Q: What does PBEsol+D3(BJ) give for InBP2 [Pmc2_1]?
A: The conventional cell volume is 135.8 Å³, the number of formula units Z is 2 and the volume per atom is 16.98 Å³.

Task: estimate the GGA-PBEsol result for Ge5Sn [I-4m2].
Answer: conventional cell volume 296.7 Å³ and number of formula units Z 2

Q: What does r²SCAN+rVV10 give for LuAgCdTe3 [R3m]?
A: The unit cell volume (hexagonal axes) is 572.0 Å³ and the number of formula units Z is 3.

Q: What does LAK give for TiAs [P63/mmc]?
A: The unit cell volume (8 atoms) is 142.0 Å³.

Task: estimate the HSE06 hybrid DFT result for wurtzite CdO.
Answer: volume of the unit cell (4 atoms) 65.24 Å³

Q: What does r²SCAN+rVV10 give for Sn3TeSe6 [P2_1/m]?
A: The unit cell volume is 564.8 Å³ and the number of atoms in the cell is 20.

Task: estimate the GGA-PBEsol result for BaFeRhP2 [I-4m2].
Answer: cell volume V (10 atoms) 182.9 Å³

Q: What does GFN1-xTB (tight binding) give for Zr3Se2 [I4/mmm] (remark: doubtful: it relaxed to a cell whose proportions differ from the given one's by over 8%)?
A: The volume of the conventional unit cell is 243.2 Å³ and the number of atoms in the cell is 10.

Q: What does r2SCAN meta-GGA give for Ca2CuGa [P2_1/m]?
A: The unit cell volume is 201.4 Å³, the number of atoms in the cell is 8 and the volume per atom is 25.18 Å³.

Task: estimate the r2SCAN meta-GGA result for Li2Si3O7 [Pbcm].
Answer: volume of the conventional unit cell 572.6 Å³, number of atoms in the cell 48 and volume per atom 11.93 Å³

Task: estimate the HSE06 hybrid DFT result for chalcopyrite AgAlS2.
Answer: unit cell volume 341.9 Å³ and number of atoms in the cell 16

Q: What does GGA-PBEsol give for HfW2TiO8 [P2/m]?
A: The conventional cell volume is 135.6 Å³, the number of atoms in the cell is 12 and the volume per atom is 11.30 Å³.

Q: What does r2SCAN meta-GGA give for Si2O(SO4)3 [P6322]?
A: The volume of the unit cell (36 atoms) is 607.3 Å³ and the volume per atom is 16.87 Å³.

Task: estimate the r²SCAN+rVV10 result for S3O8 [P1].
Answer: volume of the conventional unit cell 161.6 Å³ and number of formula units Z 1

Task: estimate the GGA-PBE result for Cs6OCl4 [R-3c].
Answer: volume of the conventional unit cell (hexagonal axes) 2692 Å³, number of formula units Z 6 and volume per atom 40.79 Å³

Task: estimate the PET-OMAD-S (machine-learned potential) result for Cu2BrCl [P-4m2].
Answer: volume of the conventional unit cell 80.30 Å³ and number of atoms in the cell 4

Q: What does r²SCAN+rVV10 give for Mo2S5 [P1]?
A: The unit cell volume (Z = 6) is 810.6 Å³.

Task: estimate the PBEsol+U result for PuOF [P4/nmm].
Answer: unit cell volume 89.94 Å³ and number of formula units Z 2

Q: What does MACE-MPA-0 (machine-learned potential) give for Pb2HfTiO6 [Pmm2]?
A: The cell volume is 139.7 Å³ and the number of formula units Z is 1.

Task: estimate the GGA-PBEsol result for InSn [C222].
Answer: volume of the unit cell (16 atoms) 426.5 Å³

Task: estimate the r²SCAN+U result for Ni4TiGeO8 [F-43m].
Answer: unit-cell volume (56 atoms) 571.2 Å³

Task: estimate the MACE-MPA-0 (machine-learned potential) result for KCdSbCl6 [P312].
Answer: volume of the unit cell 297.2 Å³ and number of formula units Z 1

Q: What does GGA-PBEsol give for CsZnAs [P-6m2]?
A: The unit cell volume is 88.84 Å³ and the number of atoms in the cell is 3.

Q: What does r2SCAN meta-GGA give for Li17EuTa18O35N [Cm]?
A: The volume of the conventional unit cell (144 atoms) is 1408 Å³.